First-principles data

| Compound | Space group | Method | Result |
|---|---|---|---|
| Chevrel-phase Mo₆DySe₈ | - | r2SCAN | bare conduction-electron plasma energy Ep 1.25 eV; minimum unscreened plasma energy over polarizations 0.83 eV; lowest-energy plasmon 21.16 eV; fraction of incident sunlight absorbed by an opaque specimen 60 %; fraction of daylight transmitted by a 10-nm-thick film 27 %; hyperbolic bandwidth 0.00 eV |
| Al₃Au₄AgCa₂ | P4̄m2 | r2SCAN | bare conduction-electron plasma energy Ep 5.46 eV; minimum unscreened plasma energy over polarizations 4.16 eV; lowest-energy plasmon 8.45 eV; plasmonic quality factor −ε1/ε2 at 633 nm 1.4; fraction of incident sunlight absorbed by an opaque specimen 24 %; fraction of daylight transmitted by a 10-nm-thick film 34 % |